Simulation summary

vdW-DF-cx gives orthorhombic ZnSiN₂ (No. 33) a cell volume of 166.8 Å³ and a number of formula units Z of 4.
N12 predicts that HfZrAsP (No. 160) has a cell volume (hexagonal axes, 12 atoms) of 216.0 Å³ and a volume per atom of 18.00 Å³.
DFT (r2SCAN) predicts that Cd2SSe (R-3m) has a cell volume (hexagonal axes) of 260.7 Å³ and a number of formula units Z of 3.
MACE-MPA-0 (machine-learned potential) predicts that NaLiNb₂O₆ (No. 146) has a cell volume (hexagonal axes) of 378.0 Å³ and a number of formula units Z of 3.